Calculated properties

CuZn(OH)3Cl (space group P21/m) by HSE → calculated single-layer band gap 3.98 eV
PdGe₂Te₄ (space group R-3m) by r2SCAN+rVV10 → calculated single-layer band gap 0.00 eV
C16H18Cu3N2O18P4 (space group P-1) by HSE → calculated single-layer band gap 4.05 eV
MnH10C8O12 (space group P-1) by r2SCAN+U+rVV10 → calculated single-layer band gap 3.12 eV, calculated single-layer minimum direct E_g (same spin channel) 3.27 eV
TiNbSe4 (space group C2/m) by r2SCAN+rVV10 → calculated single-layer band gap 0.00 eV
PdPS (space group Pbcn) by HSE → calculated single-layer band gap 2.17 eV
Li2PoBr6 (space group P-31m) by HSE → calculated single-layer band gap 3.81 eV
AgNbS₃ (space group P-1) by HSE → calculated single-layer band gap 0.64 eV
BiSbAs (space group C2/m) by HSE → calculated single-layer band gap 1.32 eV
GeTe (space group P3m1) by r2SCAN+rVV10 → calculated single-layer band gap 2.04 eV, calculated minimum direct band gap of the monolayer 2.45 eV, calculated monolayer band gap with spin-orbit coupling 1.74 eV
KTl₂TaBr₈ (space group P-1) by HSE → calculated single-layer band gap 1.94 eV
Ba₃Hf₂Se₇ (space group Cmmm) by HSE → calculated single-layer band gap 1.05 eV
YAgP₂Se₆ (space group P-31c) by r2SCAN+rVV10 → calculated single-layer band gap 1.96 eV, calculated minimum direct band gap of the monolayer 2.02 eV
Li₂Mg(SeO₃)₂ (space group P-3) by HSE → calculated single-layer band gap 6.02 eV
Bi₂CuF₁₂ (space group P-1) by HSE → calculated single-layer band gap 3.17 eV
GaSiS₃ (space group P-31m) by HSE → calculated single-layer band gap 2.70 eV
Bi2AsS2 (space group C2/m) by HSE → calculated single-layer band gap 1.17 eV
GaS (space group P6₃/mmc) by HSE → calculated single-layer band gap 3.27 eV
HgSb2F12 (space group P-1) by HSE → calculated single-layer band gap 5.38 eV
ZrSeS (space group Pmn2₁) by r2SCAN+rVV10 → calculated single-layer band gap 0.90 eV, calculated minimum direct band gap of the monolayer 0.99 eV